crystal	symmetry	theory	maximum magnetic moment on an individual atom [μ_B]	magnetization [T]	absolute DOS spin polarization at EF [%]	magnetic energy difference ΔE = E_other − EFM (lowest-energy other order) [meV per magnetic atom]
KLi4Eu2P4	Immm, #71	r²SCAN	6.63	0.70	95	2
KCrCl3	Pnma	GGA-PBE	3.48	0.38	100	29